Calculated properties

[r²SCAN+DMFT at 600 K with a fixed double counting, paramagnetic, with an assumed rate for phonons] Ni11O12 (space group P-3m1), double counting: fixed, bands: r2scan, kelvin: 600: paramagnet's resistivity at 600 K by DMFT = 500 μΩ cm
[r²SCAN+DMFT at 600 K with a fixed double counting, paramagnetic, with an assumed rate for phonons] Cu3LaO6Sr2 (space group #63), double counting: fixed, bands: r2scan, kelvin: 600 (remark: with mostly assumed scattering): paramagnet's resistivity at 600 K by DMFT = 261 μΩ cm
[r²SCAN+DMFT at 600 K with a fixed double counting, paramagnetic, with an assumed rate for phonons] YMn2PN (space group Cmcm): paramagnet's resistivity at 600 K by DMFT = 181 μΩ cm